Computed values

CaAs<sub>2</sub>P (space group P-1) was studied in r2SCAN, where its bulk modulus equals 48 GPa. O vacancy in MgTe2O5 (space group Pbcn) (site 8d at 0.19 0.21 0.18) was studied in DD-RSH-CAM (remark: further charges may be stable), where its (2+/0) level relative to the valence band maximum equals 1.75 eV and its (2+/0) level's depth below the conduction band minimum equals 2.50 eV. Within r2SCAN, the (110) facet of Ir<sub>4</sub>TbB<sub>4</sub> (space group P4<sub>2</sub>/n) (half a layer of Tb termination above B) is found to have a mean of the two principal surface stresses (tension positive) of 2.0 N/m. AlH<sub>2</sub>P<sub>3</sub>O<sub>10</sub>·2H<sub>2</sub>O (space group P2/c) was studied in r²SCAN+rVV10, where its axial strain ε<sub>a</sub> (%) at a volume strain of 1% equals 0.57, its Δb/b (%) per 1% ΔV/V equals 0.26 and its % change in c per 1% change in cell volume equals 0.15.